Calculated properties

Crystal	Symmetry	Functional	Result
Fe1 Ni1 Si2 Ti1	No. 119	r2SCAN	unit-cell volume (10 atoms) 127.5 Å³; volume per atom 12.75 Å³
Cu1 Hf1 O6 Y2	No. 123	r2SCAN	unit-cell volume (Z = 1) 133.8 Å³; volume per atom 13.38 Å³
Be1 K4 P2	No. 166	PET-OMAD-S (machine-learned potential)	unit-cell volume (hexagonal axes) 656.7 Å³; number of atoms in the cell 21
Ac2 O4 Zn1	No. 139	SevenNet-0 (machine-learned potential)	unit-cell volume 211.9 Å³; number of formula units Z 2
hexagonal yttrium sesquioxide	No. 164	r2SCAN	unit-cell volume 67.66 Å³; number of atoms in the cell 5
Mg2 S1 Te4 Zn3	No. 160	PET-MAD-S 1.6 (machine-learned potential)	unit-cell volume (hexagonal axes) 856.2 Å³; number of formula units Z 3
Al2 Be2 N1 P5 Si2	No. 1	r2SCAN	unit-cell volume 191.8 Å³; number of formula units Z 1; volume per atom 15.99 Å³
fcc cobalt metal	-	r2SCAN	unit-cell volume 43.36 Å³; number of atoms in the cell 4